DFT results

## Sr(OH)Cl·4H2O [P-1, no. 2]
r2SCAN+rVV10 results
E_exfol: 34.8 meV Å⁻²
energy per atom required to isolate a layer from the bulk: 47 meV atom⁻¹
exfoliation energy without layer relaxation: 72.5 meV Å⁻²
monolayer IP: 7.54 eV

## ZnRe2O8 [P-3m1]
rev-vdW-DF2 results
E_exfol: 20.5 meV Å⁻²
monolayer ionization potential: 8.98 eV
net magnetic moment per unit area of a freestanding monolayer: 0 μB per nm²
computed monolayer E_g,dir − E_g: 0.02 eV
computed bulk-to-monolayer band-gap widening: 0.18 eV

## ZnTe [P4/nmm, no. 129]
r2SCAN+D4 results
E_exfol: 13.9 meV Å⁻²
exfoliation energy without dispersion correction: 3.86 meV Å⁻²

## BiMn2Cl8 [P-1, no. 2]
r2SCAN+U+rVV10 results
E_exfol: 9.6 meV Å⁻²
energy per atom required to isolate a layer from the bulk: 41 meV atom⁻¹
exfoliation energy E_exf referenced to a more stable stacking sequence: 10.5 meV Å⁻²

## Li2PuBr6 [P-31m, no. 162]
r2SCAN+rVV10 results
E_exfol: 11.6 meV Å⁻²
energy per atom required to isolate a layer from the bulk: 52 meV atom⁻¹
monolayer IP: 7.32 eV

## β-GaSe
r2SCAN+rVV10 results
E_exfol: 15.3 meV Å⁻²

## Ge2VI6 [C2/m]
r2SCAN+U+rVV10 results
E_exfol: 13.2 meV Å⁻²
energy per atom required to isolate a layer from the bulk: 66 meV atom⁻¹
monolayer IP: 5.60 eV

## CrSe2 [P-3m1, no. 164]
r2SCAN+rVV10 results
E_exfol: 29.6 meV Å⁻²
exfoliation energy without dispersion correction: 11.9 meV Å⁻²

## USb2O6 [C2/m]
r2SCAN+rVV10 results
E_exfol: 35.7 meV Å⁻²
energy per atom required to isolate a layer from the bulk: 107 meV atom⁻¹
monolayer IP: 6.64 eV
depth of the monolayer conduction band minimum below the vacuum level: 4.16 eV

## C5H3CuN5O2 [C2/c, no. 15]
r2SCAN+rVV10 results
E_exfol: 17.1 meV Å⁻²
energy per atom required to isolate a layer from the bulk: 30 meV atom⁻¹
monolayer IP: 4.69 eV
depth of the monolayer conduction band minimum below the vacuum level: 3.84 eV
geometric thickness of one layer (without vdW radii): 6.98 angstrom

## Co4(TeO6)(TeO3)2 [P-1, no. 2]
r2SCAN+U+rVV10 results
E_exfol: 19.5 meV Å⁻²

## bismuthinite (Bi2S3) [Pnma, no. 62]
r²SCAN results
E_exfol: 17.2 meV Å⁻²